{"formula": "Fe₂Tl₇F₁₁", "sg": "C2/m", "xc": "r2SCAN+U", "volume of the conventional unit cell (40 atoms) [Å³]": 728.0}
{"formula": "NiPtGeSi", "sg": "Pmm2", "xc": "DFT (LDA)", "volume of the conventional unit cell (Z = 1) [Å³]": 53.58, "volume per atom [Å³]": 13.39}
{"formula": "La4SiO8", "sg": "C2/m", "xc": "SevenNet-0 (machine-learned potential)", "volume of the conventional unit cell (Z = 2) [Å³]": 431.4}
{"formula": "MgAuSe₂O₆", "sg": "C2/m", "xc": "DFT (r2SCAN)", "volume of the conventional unit cell [Å³]": 297.2, "number of atoms in the cell": 20, "volume per atom [Å³]": 14.86}
{"formula": "PtNbS₂Se₂", "sg": "Pm", "xc": "r2SCAN+D3(BJ)", "volume of the conventional unit cell [Å³]": 123.4, "number of formula units Z": 1}
{"formula": "Eu2STe", "sg": "P4/mmm", "xc": "DFT (PBE)", "volume of the conventional unit cell [Å³]": 120.5, "number of formula units Z": 1, "volume per atom [Å³]": 30.12}
{"formula": "GaMg₁₄NaS₁₆", "sg": "I4/mmm", "xc": "hybrid DFT (HSE06)", "volume of the conventional unit cell [Å³]": 1129, "number of formula units Z": 2, "volume per atom [Å³]": 17.64}
{"formula": "SnZn₃RhLa₃Ge", "sg": "P6̄", "xc": "PET-MAD-S 1.6 (machine-learned potential)", "volume of the conventional unit cell (9 atoms) [Å³]": 206.3}